First-principles data

Formula	Space group	Case	Functional	Remark	Result	experimental value
tetragonal NbPd8	I4/mmm	-	r²SCAN	-	lattice constant a 8.295 Å; lattice constant c 3.938 Å; density 11.57 g/cm³; mean distance to the nearest neighbour 2.726 Å; shortest distance between two atoms 2.717 Å	-
ZnTe	-	Al-on-Zn substitution, Δμ at the growth limit of lowest defect ΔHf	r2SCAN+rVV10 with HSE06 band edges	-	formation energy with Fermi level in mid gap 0.31 eV	-
rhombohedral GaAl2B2As5	R3m	-	DFT-LDA	-	energy of formation -0.06 eV/atom	-
cubic CrSi	P213	-	GGA-PBEsol	-	calculated band gap 0.00 eV	band gap = 0 eV (metallic, no gap)
cubic BiNiSe	P213	(100) surface, BiSe termination above Ni	r²SCAN	-	surface energy 0.50 J/m2	-
tetragonal Na5Dy4Si4O16F	I-4	-	r²SCAN	-	electron Frohlich coupling 2.84; electron polaron binding 167 meV; electron polaron mass 0.90 m_e; hole Frohlich coupling 10.6; mean longitudinal polar phonon 57 meV	-
cubic Sr8MnFe7O24	Pm-3m	-	HSE	-	calculated gap of one spin 1.76 eV	-
monoclinic Tm(SO4)(OH)	P21/c	temperature: 600 K	r²SCAN	-	cubic forces at classical thermal displacements percent of harmonic 19	-
orthorhombic MgPt2In2	Pmmn	-	r²SCAN	-	mean Bader basin volume (Mg) 5.9 Å³; mean Bader basin volume (Pt) 26.5 Å³; mean Bader basin volume (In) 19.3 Å³	-
tetragonal Al2CO	P-4m2	-	r²SCAN	-	bulk modulus 165 GPa	-
monoclinic NaTl2NpCl8	P2/m	-	r2SCAN+rVV10	-	nearest neighbours (Np–Cl) 2.59 Å; nearest neighbours (Na–Cl) 2.74 Å; nearest neighbours (Tl–Cl) 2.80 Å	-
cubic CaTiO3	-	-	r²SCAN	-	energy of formation -3.40 eV/atom	CaTiO3 (monoclinic): formation enthalpy = -1662 kJ/mol, or -3.445 eV/atom
tetragonal ordered Cs1.5Rb0.5Po	P-4m2	-	r2SCAN+rVV10	-	mean electron mass 0.30 m_e	-
rhombohedral NiTi3V2(PO4)6	R3	-	r2SCAN+U	-	electron mass (in the ab plane) 25 m_e; electron mass (along c) 6.5 m_e	-
ordered Hf0.5Zr0.5O2	Pc	La-on-Zr substitution neighboring a C-on-O substitution, atomically ordered alloy	HSE	the host may rearrange around C_O–La_Zr(+5); C_O–La_Zr(+5) may not be converged; the host may rearrange around C_O(+6); C_O(+6) may not be converged; the host may rearrange around La_Zr(+2)	binding energy (positive if they attract) (Fermi level at the host's own trapped hole's level) 1.00 eV	-
tetragonal Y5Rh2In	I4/mcm	-	r²SCAN	-	states at the Fermi level 0.84 per eV per atom	-
HfNbTe4	P2/m	-	r2SCAN+rVV10	-	energy of formation -0.71 eV/atom	-
orthorhombic Mg3Co2O7	Cmc21	-	r2SCAN+U	-	field gradient Vzz (Co) -14.7 ×10²¹ V/m²; field gradient's asymmetry (Co) 0.19; quadrupole coupling size (Co) 149 MHz; highest NQR line (Co) 31.9 MHz	-
monoclinic Cu2ZnGeTeS3	Cm	(010) surface, ZnGeTeS termination above Cu, from the bulk band edges	r²SCAN	-	surface ionization energy 5.39 eV	-
hexagonal CsPrS2	P63/mmc	-	r2SCAN+rVV10	-	mean Bader basin volume (Cs) 36.8 Å³; mean Bader basin volume (Pr) 20.2 Å³; mean Bader basin volume (S) 34.1 Å³	-
Cd2(SeO4)(OH)2	C2/c	-	HSE	-	calculated least direct gap 4.01 eV; calculated band gap with spin-orbit coupling 3.84 eV	-
orthorhombic Cs2MnTiSe4	Fddd	-	r2SCAN+rVV10	-	electrons per atom (filled shells, Cs 5p) 6.0; band centre from the valence band top (filled shells, Cs 5p) -8.35 eV; electrons per atom (filled shells, Mn 3d) 5.3; band centre from the valence band top (filled shells, Mn 3d) -2.79 eV; electrons per atom (filled shells, Ti 3d) 2.7; band centre from the valence band top (filled shells, Ti 3d) -2.18 eV	-
orthorhombic ScZr2Ru2	Cmcm	-	r²SCAN	-	elastic constant (C11) 282 GPa; elastic constant (C12) 92.3 GPa; elastic constant (C13) 70.2 GPa; elastic constant (C22) 234 GPa; elastic constant (C23) 107 GPa; elastic constant (C33) 224 GPa	-
rhombohedral Y3VO6	R-3	-	r2SCAN+U+rVV10	-	shear modulus 42 GPa; Young's modulus 115 GPa	-